Calculated properties

Q: What does HSE06 hybrid DFT give for Ba2(Se2O5)(SeO3) (P-1)?
A: The electronic part of the relative permittivity (εel) is 2.84, the n is 1.69, the linear birefringence is 0.130, the reflectance in the transparent region below the gap is 0.065 and the optical polarizability is 22.7 Å³ per formula unit.

Q: What does r2SCAN meta-GGA give for Ce1 I1 O9 V2 (Pbcm)?
A: The minimum V–O interatomic distance is 1.64 Å, the minimum I–O interatomic distance is 1.79 Å and the minimum Ce–O interatomic distance is 2.37 Å.

Q: What does r2SCAN meta-GGA give for Au1 Li1 Si1 (F-43m)?
A: The ρ is 7.65 g/cm^3, the energy of cohesion is 3.47 eV per atom and the DOS(EF) is 0.39 per eV per atom.

Task: estimate the r²SCAN+rVV10 result for Mo1 S3 Se1 W1 (P3m1) (at 600 kelvin).
Answer: single-grain lattice thermal conductivity κl (a axis, 100 nm grain) 26 W/mK, b-axis lattice thermal conductivity of a single 100 nm grain 26 W/mK and intragranular κ_lat along the c axis (grain size 100 nm) 0.31 W/mK

Q: What does r²SCAN+rVV10 give for Si2 Sn3 Y2 (C2/m)?
A: The D(E) averaged from about 0.2 eV below to about 0.2 eV above EF is 0.429 states/eV per atom.

Task: estimate the r²SCAN+rVV10 shifted to the HSE06 gap result for C11H17NO3S (P-1).
Answer: refractive index extrapolated to infinite wavelength 1.68, electronic part of the relative permittivity (εel) 2.83, index of refraction n for 589 nm light 1.71, optical birefringence (λ → ∞) 0.194, birefringence at a wavelength of 589 nm 0.222 and Abbe value 32

Q: What does r²SCAN with spin–orbit coupling give for Ba2 Sn1 Te3 (C2/c)?
A: The ni(900 K) is 3.3e+15 per cm³.

Task: estimate the r2SCAN meta-GGA result for Cd2 Hf1 O6 Pb1 (R3).
Answer: 6s-projected electron count per Pb site in the occupied bands 0.9, mean energy of the filled lead 6s states measured from the valence band edge -6.86 eV, 6p-projected electron count per Pb site in the occupied bands 0.9, mean energy of the filled lead 6p states measured from the valence band edge -3.43 eV, 4d-projected electron count per Cd site in the occupied bands 9.9 and mean energy of the filled cadmium 4d states measured from the valence band edge -6.20 eV

Q: What does r2SCAN meta-GGA give for Ir1 V1 Zn2 (F-43m)?
A: The Pugh's ratio B/G is 5.50, the longitudinal elastic wave velocity (vl) is 4.65 km s⁻¹, the shear sound velocity is 1.78 km s⁻¹, the Debye-averaged speed of sound is 2.02 km s⁻¹, the θ_Debye is 252 K and the minimum lattice thermal conductivity is 0.80 W/mK.

Task: estimate the r²SCAN+rVV10 result for Cr1 Nb2 S6 (C2/m).
Answer: modulus of elasticity in shear 22.7 GPa, E 57.3 GPa, Poisson ratio 0.26, ρ 4.01 g/cm^3, bulk modulus under hydrostatic loading 33.1 GPa and universal elastic anisotropy (AU) 8.2

Task: estimate the r2SCAN meta-GGA result for Os2Al3 (I4/mmm).
Answer: bulk modulus K 220 GPa

Task: estimate the HSE06 hybrid DFT result for O6 Rh1 Sr3 Y1 (R-3c).
Answer: calculated band gap Eg 4.1 eV